Calculations on hexagonal WNi2 intermetallic (space group P6/mmm, hexagonal) with r2SCAN+rVV10 yield a cell volume V of 35.81 Å³ and a number of formula units Z of 1. With PET-OMat-S (machine-learned potential), we obtain for spinel Ni3S4 a cell volume V (56 atoms) of 838.1 Å³. With r²SCAN, we obtain for trigonal Th2SiH2S (space group P-3m1, trigonal) a cell volume V of 107.5 Å³ and a number of formula units Z of 1. With r²SCAN, we obtain for rhombohedral LiMgH3 (lithium magnesium hydride) (space group R3c, rhombohedral) a cell volume V (hexagonal axes, Z = 6) of 280.8 Å³. Calculations on triclinic V2Ni5Rh2 intermetallic (space group P-1, triclinic) with r²SCAN yield a cell volume V of 105.7 Å³ and a number of formula units Z of 1. With r2SCAN+rVV10, we obtain for monoclinic TaOCl3 (space group P21/m, monoclinic) a cell volume V (10 atoms) of 247.3 Å³. Calculations on tetragonal Cu3CS4 (space group I-42m, tetragonal) with PBEsol yield a cell volume V of 239.3 Å³ and a number of atoms in the cell of 16. Calculations on tetragonal TaTiWMo intermetallic (space group P4mm, tetragonal) with r2SCAN+SOC yield a cell volume V (4 atoms) of 65.15 Å³ and a volume per atom of 16.29 Å³. With r²SCAN, we obtain for Hf2TiVO8 (space group Pmm2) a cell volume V of 149.9 Å³ and a number of atoms in the cell of 12. Calculations on anatase-type SnO2 with r²SCAN yield a cell volume V (12 atoms) of 164.0 Å³ and a volume per atom of 13.67 Å³. Calculations on cubic CdPd2Ag intermetallic (space group Fm-3m, cubic) with PET-OMat-S (machine-learned potential) yield a cell volume V (16 atoms) of 272.6 Å³ and a volume per atom of 17.04 Å³. Calculations on C21H12ClN3O (space group P-1) with r2SCAN+rVV10 yield a cell volume V (76 atoms) of 836.8 Å³. With r²SCAN, we obtain for CoZnSb (space group F-43m) a cell volume V of 199.7 Å³ and a number of formula units Z of 4. Calculations on tetragonal Ti4TaC5 (titanium tantalum carbide) (space group I4/m, tetragonal) with r²SCAN yield a cell volume V of 207.0 Å³, a number of atoms in the cell of 20 and a volume per atom of 10.35 Å³. Calculations on orthorhombic Nb3Co3Pt2 intermetallic (space group Pmm2, orthorhombic) with MACE-MPA-0 (machine-learned potential) yield a cell volume V of 120.1 Å³ and a number of formula units Z of 1. With r2SCAN+U+rVV10, we obtain for monoclinic WOBr3 (space group C2/m, monoclinic) a cell volume V of 507.8 Å³ and a number of atoms in the cell of 20. Calculations on RuSbS (space group P21/c) with PET-OMAD-S (machine-learned potential) yield a cell volume V (Z = 4) of 216.7 Å³. Calculations on tetragonal Cu9Al7Te16 (copper aluminum telluride) (space group P-4, tetragonal) with r²SCAN yield a cell volume V (32 atoms) of 867.5 Å³. Calculations on Ti2GaO (space group P63/mmc) with PBEsol yield a cell volume V of 100.0 Å³ and a number of formula units Z of 2. With r²SCAN, we obtain for tetragonal Y4Ru3Pt intermetallic (space group P4/mmm, tetragonal) a cell volume V of 158.8 Å³ and a number of formula units Z of 1. With r2SCAN+U+rVV10, we obtain for monoclinic PbFe2Cl6 (lead iron chloride) (space group C2/c, monoclinic) a cell volume V of 947.2 Å³, a number of formula units Z of 4 and a volume per atom of 26.31 Å³. With SevenNet-0 (machine-learned potential), we obtain for K2NiF4-type CoK2F4 a cell volume V of 223.6 Å³ and a number of formula units Z of 2. With PBE+D3(BJ), we obtain for hexagonal ordered InSe0.5S0.5 (space group P63mc, hexagonal) a cell volume V of 223.4 Å³ and a number of atoms in the cell of 8. Calculations on Ru2CuAl9 (space group P-3m1) with r2SCAN+SOC yield a cell volume V (Z = 1) of 171.1 Å³.